Calculated properties

Formula & Symmetry & Method & Result \\
\hline
monazite-type lanthanum vanadate & - & HSEsol & volume of the conventional unit cell (Z = 4) 323.8 Å³ \\
Pb$_2$ZrTiO$_6$ (PZT 50/50) & P4mm & PBEsol & volume of the conventional unit cell (10 atoms) 135.2 Å³; volume per atom 13.52 Å³ \\
CdCl2-type CdBr2 & R-3m & PBE+D3(BJ) & volume of the conventional unit cell (hexagonal axes) 261.4 Å³; number of atoms in the cell 9 \\
LiAgF$_2$ & R$\bar{3}$m & PBE+D3 & volume of the conventional unit cell (hexagonal axes, 12 atoms) 146.4 Å³ \\
Pb$_3$WO$_6$ & P1 & r²SCAN & volume of the conventional unit cell 326.0 Å³; number of atoms in the cell 20 \\
La$_2$O$_2$Te (lanthanum oxytelluride) & P$\bar{3}$m1 & r²SCAN & volume of the conventional unit cell 113.2 Å³; number of formula units Z 1; volume per atom 22.64 Å³ \\
TlNiCl3 & Pm-3m & r2SCAN+U+rVV10 & volume of the conventional unit cell 111.0 Å³; number of formula units Z 1 \\
Mg$_2$Al$_2$S$_5$ & P$\bar{3}$m1 & HSE06 & volume of the conventional unit cell (Z = 1) 188.3 Å³; volume per atom 20.92 Å³ \\
In$_2$Ga$_2$AsP$_2$Sb & P2 & r²SCAN & volume of the conventional unit cell 205.3 Å³; number of formula units Z 1; volume per atom 25.66 Å³ \\
Li3BiBr6 & P31m & r²SCAN & volume of the conventional unit cell 301.0 Å³; number of formula units Z 1; volume per atom 30.10 Å³ \\
Zr$_2$PtGe$_2$ & C2/m & r²SCAN & volume of the conventional unit cell 362.8 Å³; number of atoms in the cell 20 \\
Sr$_3$P$_6$O$_6$N$_8$ & P$\bar{3}$ & r²SCAN & volume of the conventional unit cell (23 atoms) 279.2 Å³; volume per atom 12.14 Å³ \\